Calculated properties

1. ordered Ba1.5Sr0.5Pt (C2/m, No. 12): r2SCAN+rVV10 Sr–Pt nearest-neighbor distance 3.04 Å, Ba–Pt nearest-neighbor distance 3.06 Å
2. FrTl(SO4)2 (R-3, No. 148): r2SCAN S–O nearest-neighbor distance 1.45 Å, Tl–O nearest-neighbor distance 2.25 Å, Fr–O nearest-neighbor distance 3.18 Å